Calculated properties

BaPdTe in P63/mmc, (0001) surface, ending in half a plane of Ba over PdTe, from the bulk band edges | HSE06 (remark: The ionisation energy lies outside the usual range, so it may be wrong) | surface electron affinity 0.61 eV
Pnma Tl2BeF4(011) on P4mm BaTiO3(100) | r2SCAN+rVV10 | work of separation 0.815 J/m² | shortest distance across 2.00 Å | interface dipole -0.927 eV
2H-WSe₂ in P6₃/mmc, No. 194, substitutional Mg on the W site | r2SCAN+rVV10 with HSE06 band edges (remark: further charges may be stable) | transition level above valence band (0/-1) 0.34 eV | transition level below conduction band (0/-1) 1.16 eV | transition level above valence band (-1/-2) 1.07 eV | transition level below conduction band (-1/-2) 0.43 eV
triclinic LiVH₄P₄O₁₄ in P-1, No. 2 | r2SCAN+U+rVV10 | energy of formation -2.13 eV per atom
NbCo4Al3 in P4/mmm | LDA+SOC | computed band gap 0.00 eV
tetragonal AlCrSnO₆ in P4₂nm, No. 102 | r2SCAN+U | mean phonon frequency (Al) 375 cm-1 | mean phonon frequency (Cr) 322 cm-1 | mean phonon frequency (Sn) 200 cm-1 | mean phonon frequency (O) 474 cm-1
rhombohedral CaIn₂SnO₆ in R3, No. 146, (10-10)-plane biaxial strain: -0.75% | PBEsol | computed band gap 1.77 eV
tetragonal NiCoCrO₄ in P4₁22, No. 91 | r2SCAN+U | mean phonon frequency (Ni) 242 cm-1 | mean phonon frequency (Co) 233 cm-1 | mean phonon frequency (Cr) 317 cm-1 | mean phonon frequency (O) 459 cm-1
wurtzite CoO | GW (G0W0 from r2SCAN) | computed band gap 1.05 eV
rhombohedral Au₂SnSb₂ in R-3m, No. 166 | PBEsol | bulk modulus 86 GPa
rhombohedral La₇Mo₇O₃₀ in R-3, No. 148 | r2SCAN+U | thermal pressure at 300 K (a) 2.6 MPa/K | thermal pressure at 300 K (b) 2.6 MPa/K | thermal pressure at 300 K (c) 3.3 MPa/K
tetragonal Ag₂BeSnS₄ in I-4, No. 82, holes | r2SCAN + spin-orbit coupling | Seebeck coefficient at 300 K (doping 1e+18 per cm³) 679 μV/K | Seebeck coefficient at 300 K (doping 1e+19 per cm³) 482 μV/K | Seebeck coefficient at 300 K (doping 1e+20 per cm³) 296 μV/K | Seebeck coefficient at 300 K (doping 1e+21 per cm³) 135 μV/K
tetragonal SrNb₄O₆ in P4/mmm, No. 123, neutral Sr monovacancy, strontium-rich environment | r2SCAN | defect formation energy 2.93 eV
tetragonal Sr₂Pt₄Ga₃Sn in P-4m2, No. 115 | r2SCAN | resistivity times mean free path along worst axis 38.1 ×10⁻¹⁶ Ω m²
monoclinic MgGe₂Sn₂O₅ in Cm, No. 8 | HISS | computed band gap 2.60 eV
monoclinic Ca₂ZnGa₂ in C2/m, No. 12 | r2SCAN | states at the Fermi level per eV per atom of its element (Ca 3d) 0.52 | states at the Fermi level per eV per atom of its element (Zn 3d) 0.014 | states at the Fermi level per eV per atom of its element (Ga 4s) 0.031 | states at the Fermi level per eV per atom of its element (Ga 4p) 0.86